DFT results

BaMgBiH (P3m1), neutral H vacancy, 32-atom cell; DFT (r2SCAN); theoretical max. energy gap near E_F: 0.872 eV; theoretical E_LUMO − E_HOMO: 0.633 eV